cubic barium metastannate was studied in PBEsol, where its unit-cell volume (Z = 1) equals 70.10 Å³ and its volume per atom equals 14.02 Å³.